DFT results

Formula  Space group  System  Theory  Result
Tl2WO6  P321  -  r²SCAN+U  G-modulus 29 GPa; Young's modulus 80 GPa
LiNCO  R3m  -  G0W0+BSE  EB of the lowest-lying direct exciton 2.514 eV; lowest dipole-allowed exciton energy 6.421 eV; refractive index at 589 nm including excitonic effects 1.605
In4AuCa  Pmma  -  r²SCAN  spectral extent of optical hyperbolicity 0.00 eV; average interband contribution to Im(ε) in the 800–2500 nm range 63
CdRb2P2S6  P2_1/c  -  r²SCAN+rVV10  main component Vzz of the EFG tensor at P -0.88 ×10²¹ V/m²; phosphorus electric field gradient (EFG) asymmetry parameter 0.14
SnK2As2  Ibam  -  r²SCAN+rVV10  electron density-of-states effective mass 1.8 m0; effective conduction band density of states (300 K) 6.2e+19 cm^-3; energy separation to the next conduction band 0.38 eV; effective mass of holes 1.7 m0; m*_DOS,h 2.7 m0; Nv at 300 K 1.1e+20 cm^-3
SnZnP2O7  P-1  -  r²SCAN  K0 31 GPa
GaAuPd2  Fmmm  -  r²SCAN  bandgap calculated with spin–orbit coupling (SOC) 0.00 eV
WBi2O6  P4_2/mnm  free holes  HSE06 + SOC  peak thermoelectric power factor per relaxation time at 300 K 13 ×10¹⁰ W/(m K² s); peak thermoelectric power factor per relaxation time at 600 K 37 ×10¹⁰ W/(m K² s); peak thermoelectric power factor per relaxation time at 900 K 60 ×10¹⁰ W/(m K² s)
Na4BaBr6  Cmcm  -  r²SCAN+rVV10  E above hull 20 meV atom⁻¹; cohesive energy (E_coh) 3.41 eV per atom; calculated density 3.78 g/cm³
Ge4SSe2Te  P2/m  at 1.5 GPa  HSE03  calculated E_gap 0.00 eV
Al2Au4Mg3  C2/m  -  r²SCAN  formation energy per atom -0.52 eV per atom
CaPt3B  P4mm  -  HSE  wavenumber of the lowest-lying optical phonon at the Brillouin zone centre (negative if imaginary) 92.42 1/cm
ScAg4Sn  P6/mmm  -  r²SCAN  spectral extent of optical hyperbolicity 0.00 eV; average interband contribution to Im(ε) in the 800–2500 nm range 41
GaLiCs2F6  P-3m1  -  r²SCAN  rms displacement of Cs along c at 298 K 0.178 Å; Cs RMS displacement ⊥ c at 298 K 0.135 Å; rms displacement of Li along c at 298 K 0.118 Å; Li RMS displacement ⊥ c at 298 K 0.166 Å; rms displacement of Ga along c at 298 K 0.103 Å; Ga RMS displacement ⊥ c at 298 K 0.118 Å
Mn3LaGe2(10-10) slab  P6_3/mmc  10.5 Å slab  PET-OMat-S (machine-learned potential)  specific surface energy 1.57 J m⁻²
CuCrTeO6  Pnn2  -  r²SCAN  highest magnetic moment on any atom 2.15 μ_B; magnetization 0.13 T; E(lowest non-FM order) − E(FM) -93 meV per magnetic atom